Task: estimate the r2SCAN+U result for Mg2Ni3O8 (C2/m, #12).
Answer: ΔEf -1.46 eV/atom

Task: estimate the r²SCAN result for ZrFe2B2 (I4/mmm, #139).
Answer: shear elastic modulus 140 GPa, elastic modulus 346 GPa, Poisson's ratio (μ) 0.24, mass per unit volume 6.99 g/cc, K 222 GPa and elastic anisotropy index Aᵁ 1.6

Q: What does r²SCAN give for the (110) surface of OsBe5 (F-43m)?
A: The surface energy γ is 2.11 J/m^2.

Task: estimate the r²SCAN result for Ca4Co3Ir3Pb2 (R-3m, #166) (under biaxial strain of +2% in the (0001) plane).
Answer: strain perpendicular to the (0001) plane -1.226 %

Q: What does r2SCAN+rVV10 give for C7H7BrN2S (P-1, #2)?
A: The conduction-band density-of-states effective mass is 5.4 m_e, the CB effective density of states at room temperature is 3.1e+20 cm⁻³, the gap to the next-higher conduction band is 0.12 eV, the effective mass of holes is 6.5 m_e, the mdh* is 8.5 m_e and the hole effective density of states (Nv) at room temperature is 6.2e+20 cm⁻³.

Q: What does r²SCAN give for Sn 3d core electrons in PdSn3 (Cmce, #64) (reference: white tin, in space group 141)?
A: The core-electron binding energy (CEBE) measured from the Fermi level is 485.14 eV, the chemical shift of the core level is 0.24 eV, the core-level shift in the initial-state approximation is 0.17 eV and the screening contribution to the core-level shift is 0.07 eV.

Task: estimate the r2SCAN+rVV10 shifted to the HSE06 gap result for C22H26CdN8O6 (P-1, #2).
Answer: 589 nm refractive index for polarization 34° off the c-axis 1.62, refractive index at 589 nm in a direction 37° from the a axis 1.78 and index of refraction at 589 nm along a principal axis tilted 54° from b 1.93

Q: What does HSE give for ordered ZnS0.5Se0.25Te0.25 (Pm, #6) (under biaxial strain of -2.4% in the (001) plane)?
A: The computed bandgap is 1.57 eV.

Task: estimate the AM05 result for Na3Ag3Sb2 (R-3m).
Answer: ΔEf -0.22 eV/atom

Task: estimate the r2SCAN+SOC result for holes in half-Heusler LaPdBi (remark: The undoped crystal's own electrons and holes change the coefficient by 10 μV/K or more up to 10¹⁸ per cm³ at 300 K, up to 10¹⁹ at 600 K and up to 10²⁰ at 900 K, and the second set's often at heavier doping and lower temperature too. Those values, of which some even have their sign reversed, hang on the gap, and on giving electrons and holes the same relaxation time. HSE06 gives these bands a gap of 0.24 eV).
Answer: Seebeck coefficient (1e+18 cm⁻³ doping, 300 K) 207 μV K⁻¹, Seebeck coefficient (1e+19 cm⁻³ doping, 300 K) 180 μV K⁻¹ and Seebeck coefficient (1e+20 cm⁻³ doping, 300 K) 57 μV K⁻¹

Q: What does r²SCAN give for thortveitite-type In2Si2O7 (300 K)?
A: The phonon thermal conductivity along the a axis is 9.2 W m-1 K-1, the b-axis lattice thermal conductivity is 8.1 W m-1 K-1 and the c-axis lattice thermal conductivity is 11 W m-1 K-1.

Task: estimate the GGA-PBEsol result for MnFe4Pt3 (Pm).
Answer: smallest first-neighbour distance of manganese 2.445 Å and maximum first-shell bond length around manganese 2.749 Å

Task: estimate the r²SCAN result for WMn4Ru (F-43m, #216).
Answer: interband contribution to ε2 at 3 eV 26 and interband contribution to ε2 at 5 eV 12

Task: estimate the r²SCAN result for Mg3ZnO4 (Pmmm).
Answer: bulk modulus divided by modulus of rigidity 1.49, P-wave velocity VP 8.56 km/s, transverse wave speed cT 5.09 km/s, average sound velocity 5.64 km/s, θD 796 K and κL,min 2.3 W m-1 K-1

Q: What does r2SCAN+rVV10 give for Ta2Se3S (P-6m2) (remark: metallic, and in good metals electrons carry most of the heat)?
A: The bulk modulus divided by modulus of rigidity is 1.74, the P-wave velocity VP is 3.30 km/s, the transverse wave speed cT is 1.89 km/s, the average sound velocity is 2.10 km/s, the θD is 224 K and the κL,min is 0.51 W m-1 K-1.

Task: estimate the r²SCAN result for GdAg2Si2 (I4/mmm).
Answer: Gd 5d projected DOS at the Fermi level (states/eV per Gd atom) 0.37, Gd 4f projected DOS at the Fermi level (states/eV per Gd atom) 0.039, Ag 4d projected DOS at the Fermi level (states/eV per Ag atom) 0.044 and Si 3p projected DOS at the Fermi level (states/eV per Si atom) 0.19

Q: What does r2SCAN+rVV10 give for Ba3Si2As4 (C2/c) (at 300 K)?
A: The median phonon MFP for thermal transport is 21 nm, the median heat-carrier speed is 1.8 km/s and the κ-weighted median phonon relaxation time is 9.8 ps.

Q: What does r2SCAN+SOC give for SrZnCdGeSi (C2) (remark: doubtful: the cell and its end members may not have kept one structure)?
A: The mixing energy relative to SrZn2GeSi and SrCd2GeSi in the I4mm structure is 27.45 meV per atom.

Q: What does HSE give for Sr8P5H (I-4, #82)?
A: The computed bandgap is 2.18 eV.

Q: What does r2SCAN+U give for FeIn2TeO8 (Cmmm, #65)?
A: The N(EF) with SOC is 0.11 per eV per atom.

Task: estimate the r²SCAN result for La4Rh3 (I-43d, #220).
Answer: La 5d projected DOS at the Fermi level (states/eV per La atom) 0.79, La 4f projected DOS at the Fermi level (states/eV per La atom) 0.076 and Rh 4d projected DOS at the Fermi level (states/eV per Rh atom) 0.20

Q: What does r²SCAN give for a neutral Bi vacancy defect (VBi) in BiZnCl4 (P4/nnc, #126)?
A: The change in total supercell magnetisation on introducing a vacancy is 1 μB.

Q: What does r²SCAN give for Hf3PSe3 (I4132, #214)?
A: The minimum hafnium–phosphorus bond distance d_min is 2.53 Å and the minimum hafnium–selenium bond distance d_min is 2.70 Å.

Task: estimate the HSE06+SOC result for electrons in CaTiO3 (Imma).
Answer: maximum power factor divided by relaxation time at room temperature with a Seebeck coefficient magnitude of at least 100 μV/K 19 ×10¹⁰ W/(m K² s)